Ag4NaF5 [#87]
functional: r²SCAN+rVV10
calculated E_gap: 0.63 eV

C18H20N2O4S2 [P-1]
functional: r²SCAN+rVV10
hole mass along an axis tilted 3° from [11−1]: 0.91 mₑ
hole mass along an axis tilted 7° from [1−1−1]: 3.6 mₑ
hole mass along an axis tilted 15° from [101]: 13 mₑ

Mg2SrNaF7 [#74]
functional: r2SCAN meta-GGA
energy above the ground-state hull: 17 meV atom⁻¹
cohesive energy per atom: 4.91 eV per atom
crystal density: 3.44 g cm⁻³

chalcopyrite ZnGeSb2
functional: r²SCAN+rVV10
E_f: -0.03 eV per atom